r2SCAN meta-GGA run on NaCrF3 (C2/c) finished: total spin moment = 0.00 μB/formula unit
r2SCAN meta-GGA run on Sr3RuO5 (Pcca) (remark: the magnetic order is undecided) finished: total magnetic moment = 2.00 μB per formula unit
r2SCAN meta-GGA run on YGaO2 (P-3m1) finished: total magnetic moment per formula unit = 0.00 μB
r²SCAN+rVV10 run on Sb3SeS3 (P-1) finished: magnetic moment = 0.00 μB per formula unit